Simulation summary

## BaAg$_5$ (space group P6/mmm), (10$\bar{1}$1)-oriented surface, sites: 2
RPA, on RPBE's structures results
remark: relaxed again to a volume 9% larger than its try's
E$_{ads}$^RPA(CO): -0.09 eV